Calculated properties

hexagonal zinc hafnium indium carbide ZnHf4InC2 (P-6m2) by r2SCAN+D3(BJ)-ATM → volume of the unit cell (8 atoms) 134.4 Å³
AuGa2 (Fm-3m) by PET-OMAD-S (machine-learned potential) → volume of the unit cell 224.8 Å³, number of atoms in the cell 12
orthorhombic Mg4S2SeTe (Cmmm) by DFT-PBE → volume of the unit cell 342.6 Å³, number of formula units Z 2
orthorhombic Y2Pt3Al5 intermetallic (Cmc2_1) by DFT-r2SCAN → volume of the unit cell (Z = 4) 721.6 Å³
hexagonal titanium molybdenum sulfide TiMoS4 (P-6m2) by GFN1-xTB (tight binding) (remark: doubtful: it relaxed to a cell whose proportions differ from the given one's by over 8%) → volume of the unit cell (Z = 1) 105.6 Å³
rhombohedral magnesium zinc tin oxide MgZnSn2O6 (R3) by rigid-ion Morse (force field) → volume of the unit cell (hexagonal axes, 30 atoms) 340.1 Å³
monoclinic platinum palladium selenide PtPd3Se8 (C2/m) by r2SCAN+D3(BJ) → volume of the unit cell (Z = 2) 479.1 Å³
zinc-blende BeSe (F-43m) by r2SCAN+D3(BJ) → volume of the unit cell (Z = 4) 135.6 Å³
TiNi2 (Fd-3m) by MS1 → volume of the unit cell 291.3 Å³, number of formula units Z 8
trigonal Ge11Si (P3m1) by DFT-r2SCAN → volume of the unit cell 271.0 Å³, number of formula units Z 1
monoclinic tin lead oxide Sn3PbO8 (Pm) by DFT-r2SCAN → volume of the unit cell 145.3 Å³, number of atoms in the cell 12
monoclinic hafnium molybdenum nitride Hf5MoN6 (C2/m) by DFT-r2SCAN → volume of the unit cell 273.1 Å³, number of formula units Z 2
monoclinic Pt4SiGe3 (Pm) by PET-MAD-S 1.6 (machine-learned potential) → volume of the unit cell (8 atoms) 129.0 Å³
InGaAl2S6 (Cm) by DFT-PBEsol → volume of the unit cell 397.2 Å³, number of formula units Z 2
pyrite-type RhSe2 (Pa-3) by r2SCAN+rVV10 → volume of the unit cell (Z = 4) 218.8 Å³
trigonal Pb2GeSi3C6 (P31m) by DFT-PBEsol → volume of the unit cell 154.9 Å³, number of formula units Z 1, volume per atom 12.91 Å³
cubic iridium nickel silicide IrNiSi (F-43m) by r2SCAN+rVV10 → volume of the unit cell (Z = 4) 160.0 Å³
Pt2Pd2AlZn3 (Fmm2) by SevenNet-0 (machine-learned potential) (remark: doubtful: it relaxed to a cell whose proportions differ from the given one's by over 8%) → volume of the unit cell 469.8 Å³, number of atoms in the cell 32
rhombohedral Cu2ClI (R-3m) by DFT (LDA) → volume of the unit cell (hexagonal axes) 218.8 Å³, number of formula units Z 3
tetragonal gold lead germanide Au5PbGe (P4/mmm) by MACE-MPA-0 (machine-learned potential) → volume of the unit cell (Z = 1) 144.2 Å³
hexagonal dysprosium iron nickel arsenide Dy2Fe3Ni9As7 (P-6) by DFT-PBE → volume of the unit cell 292.1 Å³, number of formula units Z 1
monoclinic C6H8CdClO3P (C2/c) by r2SCAN+rVV10 → volume of the unit cell 1707 Å³, number of formula units Z 8, volume per atom 10.67 Å³
BaSrZr2O6 (I-42m) by MACE-MPA-0+D3(BJ) (machine-learned potential) → volume of the unit cell 292.9 Å³, number of atoms in the cell 20
TaAl5 (Cm) by DFT-r2SCAN → volume of the unit cell (Z = 2) 193.3 Å³, volume per atom 16.11 Å³
rhombohedral yttrium rhodium hydride YRhH6 (R-3m) by DFT-PBEsol → volume of the unit cell (hexagonal axes) 188.7 Å³, number of atoms in the cell 24
cubic perovskite potassium cadmium trifluoride by PBE+D4 → volume of the unit cell 87.99 Å³, number of formula units Z 1
tetragonal titanium manganese carbide TiMn2C (P4/nmm) by DFT-r2SCAN → volume of the unit cell 96.64 Å³, number of atoms in the cell 8
B2SeS2 (Cm) by r2SCAN+rVV10 → volume of the unit cell 750.6 Å³, number of atoms in the cell 30
V5Pb (Cmmm) by SOGGA → volume of the unit cell 173.2 Å³, number of atoms in the cell 12
Sc2AlGaN4 (Pm) by PET-MAD-S 1.6 (machine-learned potential) → volume of the unit cell (16 atoms) 200.2 Å³
rhombohedral tungsten diboride (R-3m) by DFT-r2SCAN → volume of the unit cell (hexagonal axes) 164.3 Å³, number of atoms in the cell 18
monoclinic CaNbO3(OH) (Pc) by DFT-r2SCAN → volume of the unit cell 160.3 Å³, number of formula units Z 2